* tetragonal La₂MgPd₅ (space group I4mm, No. 107): DFT (r2SCAN) L* value 73, CIE a* 2, b* value 2, chroma (C*_ab) 3
* orthorhombic ScRhP (space group Pnma, No. 62): DFT (r2SCAN) L* value 73, CIE a* 3, b* value -2, chroma (C*_ab) 4
* monoclinic Sr₂Au₆InAl (space group C2/m, No. 12): DFT (r2SCAN) L* value 84, CIE a* 1, b* value 0.00, chroma (C*_ab) 1
* cubic La₅Mg₂Ru₃ (space group I2₁3, No. 199): DFT (r2SCAN) L* value 80, CIE a* 0.00, b* value -1, chroma (C*_ab) 1